DFT results

cubic As4O6, niobium at the arsenic position / the study of a defect in HSE06 (with r²SCAN+rVV10's lattice and size correction) / donor level below the CBM (HSE06): 2.29 eV / defect acceptor ionization energy E_A − E_V calculated with HSE06: 4.60 eV / HSE06-calculated depth ΔE of the deepest defect level from the closer of E_c and E_v: 2.29 eV